Task: estimate the DFT (r2SCAN) result for Eu2Si5N8 in Pmn21.
Answer: density 5.11 g/cm^3

Q: What does DFT (r2SCAN) give for hafnium diphosphide in I4/mcm?
A: The main component V_zz of the EFG tensor at Hf is -6.05 ×10²¹ V/m², the η_Q(Hf) is 0.00, the absolute value of the nuclear quadrupole coupling constant of hafnium is 493 MHz, the highest ν_NQR(Hf) is 106 MHz, the main component V_zz of the EFG tensor at P is 6.25 ×10²¹ V/m² and the η_Q(P) is 0.49.

Q: What does DFT (r2SCAN) give for AlSiCN in P3m1 (remark: without LO-TO splitting)?
A: The highest Γ-point phonon frequency is 802 cm⁻¹.

Task: estimate the DFT (r2SCAN) result for La2IrZn7 in P-4m2.
Answer: C_abs/V of a small sphere in water (400–700 nm) 22 μm²/μm³ and C_abs/V of a small sphere in water (700–1350 nm) 4.2 μm²/μm³

Task: estimate the DFT (r2SCAN) result for TiNb in P4/nmm.
Answer: colour parameter L* 77, CIELAB a* (+ red, − green) 4, b* coordinate in CIELAB colour space 3 and chroma C* 5

Q: What does r2SCAN+rVV10 give for SrHfTe3 in C2/m?
A: The stiffness coefficient c44 is 14.3 GPa, the stiffness coefficient c55 is 14.3 GPa, the stiffness coefficient c66 is 22.8 GPa, the stiffness coefficient c15 is -6.8 GPa, the stiffness coefficient c25 is 4.0 GPa and the stiffness coefficient c35 is -0.2 GPa.

Task: estimate the DFT (r2SCAN) result for SrNiPuS3 in Cmcm.
Answer: g(E_F) 0.51 per eV per atom

Task: estimate the DFT (r2SCAN) result for the (111) facet of Ca2Pd6Sb in Fm-3m.
Answer: surface energy per unit area 1.05 J/m2

Q: What does r2SCAN+rVV10 give for amorphous Si3N4 on Si(001), slab 3 of 3 (remark: not checked against measurements)?
A: The optical dielectric constant of the film along the surface normal is 3.79.

Q: What does r2SCAN+rVV10 with HSE06 band edges give for tellurium substituting for antimony (TeSb) in Ca5Ga2Sb6 in Pbam (lattice site 4h, frac. coords 0.16 0.09 0.5, in the growth limit where the defect forms most readily)?
A: The defect formation energy of the +1 charge state for E_F at the valence band edge is 0.63 eV, the defect formation energy of the 0 charge state for E_F at the valence band edge is 0.99 eV and the defect formation energy of the -1 charge state for E_F at the valence band edge is 1.42 eV.

Task: estimate the DFT (r2SCAN) result for Ta2Nb3C4 in C2/m.
Answer: stiffness coefficient c11 447 GPa, stiffness coefficient c12 159 GPa, stiffness coefficient c13 158 GPa, stiffness coefficient c22 505 GPa, stiffness coefficient c23 125 GPa and stiffness coefficient c33 542 GPa

Q: What does DFT (r2SCAN) give for La2Se2HF in P-6m2?
A: The bulk modulus B_0 is 80 GPa.